Compound & Symmetry & System & Theory & Remark & Result \\
\hline
PbZr3O7 & P21/m & holes & HSE06 with spin–orbit coupling & - & maximum S²σ/τ at 300 K 9.4 ×10¹⁰ W/(m K² s); maximum S²σ/τ at 600 K 14 ×10¹⁰ W/(m K² s); maximum S²σ/τ at 900 K 16 ×10¹⁰ W/(m K² s) \\
La2Rh3ZnGa4 & P-4m2 & - & r2SCAN meta-GGA & - & L* 81; CIE 1976 a* coordinate -2; CIE b* 3; C* (CIELAB color) 3 \\
monoclinic HfO$_{2}$ & No. 14 & aluminum substituting for hafnium adjacent to zirconium substituting for hafnium & HSE06 hybrid DFT & - & (0/−) defect level above the top of the valence band 0.82 eV; (0/−) defect level below the bottom of the conduction band 4.87 eV \\
triclinic Mg$_{3}$Hf$_{4}$Zr$_{2}$ & No. 2 & pressurized to 2 GPa & r2SCAN meta-GGA & - & distance from Mg to its farthest first-shell neighbor 3.209 Å; relative volume change -2.396 % \\
LiHfPtIn & F-43m & - & LAK & - & hole eff. mass (directional harmonic avg.) 0.515 mₑ \\
amorphous silicon-nitrogen (89 at.% Si and 11 at.% N, density 2.512 g/cm³) & - & - & r²SCAN+rVV10 & a learned potential made the glass & phonon heat capacity C$_{v}$(100 K) in the harmonic approximation 0.279 J/(g K); phonon heat capacity C$_{v}$(150 K) in the harmonic approximation 0.442 J/(g K); phonon heat capacity C$_{v}$(200 K) in the harmonic approximation 0.567 J/(g K); phonon heat capacity C$_{v}$(250 K) in the harmonic approximation 0.656 J/(g K); phonon heat capacity C$_{v}$(300 K) in the harmonic approximation 0.719 J/(g K); phonon heat capacity C$_{v}$(400 K) in the harmonic approximation 0.798 J/(g K) \\
tetragonal Cd$_{3}$WN$_{4}$ & No. 121 & - & HSE06 hybrid DFT & - & calculated minimum direct energy gap 2.863 eV \\
hexagonal SrPt$_{3}$In$_{2}$ & No. 191 & lattice parameters set to SrPt$_{3}$Al$_{2}$ values & HISS & - & lowest Γ-point phonon frequency excluding acoustic modes (imaginary reported as negative) 16.90 cm⁻¹ \\